Pb$_{2}$Zn$_{5}$S$_{7}$ [R3m]
functional: DFT-PBEsol
unit cell volume (hexagonal axes): 940.0 Å³
number of atoms in the cell: 42
volume per atom: 22.38 Å³